We ran r2SCAN+rVV10 on ZnCdTe2 [R3m, no. 160] and found that its net moment per formula unit is 0.00 μB. We ran PBE+U on Mn3CaGe4O12 [Im-3, no. 204] (remark: other calculations of this phase find no net moment) and found that its net moment per formula unit is 5.0 μB. When Li2Mg3Ge2Se8 [P21] is calculated with r2SCAN meta-GGA, the net moment per formula unit is 0.00 μB. When MnPd6Zn [P4/mmm] is calculated with r2SCAN meta-GGA, the net moment per formula unit is 0.00 μB.